Computed values

At the r2SCAN level, orthorhombic Au3Pd7Mn2 (space group No. 69) shows a Mn 3d PDOS per atom integrated over occupied states of 5.4, a mean energy of the filled manganese 3d states measured from the Fermi level of -3.14 eV, a Pd 4d PDOS per atom integrated over occupied states of 9.4, a mean energy of the filled palladium 4d states measured from the Fermi level of -2.38 eV, an Au 5d PDOS per atom integrated over occupied states of 9.7 and a mean energy of the filled gold 5d states measured from the Fermi level of -4.34 eV.